BaIn₂Te₄ (I422) was studied in r2SCAN, where its volume of the conventional unit cell (14 atoms) equals 540.5 Å³.